| formula | symmetry | case | method | remark | result | experiment |
|---|---|---|---|---|---|---|
| Cr3B4 | Immm | - | r2SCAN-L | doubtful: it includes the strain energy of another functional's geometry | enthalpy of formation -0.38 eV atom⁻¹ | formation enthalpy -281.2 kJ/mol, or -0.4163 eV/atom (orthorhombic, 298 K) |
| SrPd12P6 | R-3m | - | r2SCAN | - | mean Bader charge on strontium atoms 1.52 e; mean Bader charge on palladium atoms -0.06 e; mean Bader charge on phosphorus atoms -0.14 e | - |
| Hf2ZrSn2Se10 | P-1 | neutral Se vacancy (next to 1 Sn and 2 Zr), 30-atom cell | rVV10 | - | DOS within ~0.4 eV of E_F 0.217 states/eV per atom | - |
| Mg3ZrCu8 | P3m1 | - | r2SCAN | - | ħω_p (intraband, unscreened) 3.72 eV; lowest principal unscreened plasma frequency 3.23 eV; lowest plasmon energy ħω_pl 12.17 eV; −ε_1/ε_2 at 633 nm 0.77; solar absorptance at zero transmittance 28 %; luminous transmittance T_lum for a 10 nm thin film 25 % | - |